According to r²SCAN, ordered LiBr0.75Cl0.25 (space group Pmn21, orthorhombic) has a r2SCAN band gap without spin-orbit coupling of 5.81 eV.
At the r²SCAN level, HfS2 (space group P63/mmc) shows a r2SCAN band gap without spin-orbit coupling of 1.37 eV. When HfS2 (C6) is measured, the band gap is 1.96 eV (indirect).
According to r²SCAN, C7H3NO4Pb (space group P21/c, monoclinic) has a r2SCAN band gap without spin-orbit coupling of 2.92 eV.
According to r²SCAN, the lanthanum yttrium vanadium oxide LaY3V4O16 (space group C222, orthorhombic) has a r2SCAN band gap without spin-orbit coupling of 3.36 eV.